DFT (r2SCAN) run on Sr₅Si₂P in I4/mcm finished: cell volume per atom = 31 Å³ per atom
r²SCAN+rVV10 run on VPtTe₂ in P2₁/c finished: plasma energy = 0.89 eV, root-mean-square Fermi velocity = 1.46 ×10⁵ m/s, product of electrical resistivity ρ and carrier mean free path λ = 98.3 ×10⁻¹⁶ Ω m², minimum unscreened plasma frequency = 0.71 eV, ħω_p (max) = 0.99 eV, ρλ along the most favorable axis = 80.0 ×10⁻¹⁶ Ω m²
r²SCAN+rVV10 run on IrLiRb₂Cl₆ in P3̄m1 finished: energy above the convex hull = 0.0 meV/atom, atomization energy per atom = 3.59 eV per atom, density = 3.95 g cm⁻³, formation energy per atom including spin-orbit coupling = -1.715 eV per atom
r²SCAN+U run on Fr2RbFeF6 in Fm-3m finished: cell volume per atom = 20 Å³ per atom
DFT (r2SCAN) run on ScAg7 in Fm-3m finished: interband imaginary permittivity ε″ at 0.5 eV = 62, interband imaginary permittivity ε″ at 0.75 eV = 50, interband imaginary permittivity ε″ at 1 eV = 63, interband imaginary permittivity ε″ at 1.25 eV = 59, interband imaginary permittivity ε″ at 1.5 eV = 25, interband imaginary permittivity ε″ at 2 eV = 18
DFT (r2SCAN) run on InTi₄N in Cmcm, (100) surface plane, outermost layer InTi4N, subsurface InTi4N finished: surface energy per unit area = 1.6 J/m2
r²SCAN with HSE06 band edges run on Al₇ScN₈ in Cm, Hᵢ center, at the defect's most favorable μ limit finished: charge-state +1 formation energy (EF at the VB maximum) = -1.13 eV, charge-state -1 formation energy (EF at the VB maximum) = 5.58 eV
DFT (r2SCAN) run on Pt₂Ta₃N in P4₁32 finished: real part of the dielectric function at 633 nm = 0.15, imaginary part of the dielectric constant at a wavelength of 633 nm = 22
DFT (r2SCAN) run on In₂Ba₃O₅Te in P4/mmm finished: slope of Eg versus pressure = 101 meV/GPa, computed bandgap volume deformation potential αV = -7.23 eV, computed volume deformation potential of the minimum direct band gap = -7.23 eV, bulk modulus = 71.8 GPa
hybrid DFT (HSE06) run on NbLiRbCl₆ in P3̄1c finished: computed minimum direct band gap = 1.69 eV
r²SCAN+rVV10 run on In₂Ag₂TeSe₃ in C2, self-trapped hole (STH) (remark: no self-trapped carrier was found) finished: self-trapping energy EST = 0.00 eV
hybrid DFT (HSE06) run on C2H4CdIN5 in P21/c finished: computed electronic band gap = 4.5 eV
DFT (r2SCAN) run on Cu9Zn2Ga in P4/mmm finished: spectral reflectance R(λ) at 450 nm = 53 %, spectral reflectance R(λ) at 550 nm = 64 %, spectral reflectance R(λ) at 633 nm = 85 %, spectral reflectance R(λ) at 650 nm = 88 %
r²SCAN shifted to the HSE06 gap run on TlSn(SO4)2 in R-3 finished: computed blueshift of the absorption onset from the bandgap = 0.04 eV, E_onset (direct absorption, α = 10/μm) = 4.07 eV, direct contribution to the absorption coefficient at 589 nm = 0.00 per μm, ideal solar cell efficiency η (thickness L = 0.5 μm, direct absorption) = 3.2 %
DFT (r2SCAN) run on TiRh2Al8 in Immm finished: plasma energy = 3.13 eV, root-mean-square Fermi velocity = 4.47 ×10⁵ m/s, product of electrical resistivity ρ and carrier mean free path λ = 24.7 ×10⁻¹⁶ Ω m², minimum unscreened plasma frequency = 2.06 eV, ħω_p (max) = 4.51 eV, ρλ along the most favorable axis = 13.2 ×10⁻¹⁶ Ω m²
DFT (r2SCAN) run on NbTiCP in P6₃mc finished: mean Bader atomic volume of titanium = 8.7 Å³, mean Bader atomic volume of niobium = 12.0 Å³, mean Bader atomic volume of carbon = 12.7 Å³, mean Bader atomic volume of phosphorus = 18.9 Å³